First-principles data

Q: What does DFT-PBE give for Ba3Sc4O9 [R-3m]?
A: The net magnetic moment is 0.00 μB/formula unit.

Task: estimate the HSE06+D3 result for Cd2P2Se6 [R-3].
Answer: net magnetic moment 0.00 μB/formula unit

Q: What does r2SCAN+rVV10 give for Li5Rh2 [P4/mbm]?
A: The net magnetic moment is 0.00 μB/formula unit.

Task: estimate the WC result for Fe3Ta2Zr [P4/mmm, No. 123].
Answer: net magnetic moment 2.00 μB/formula unit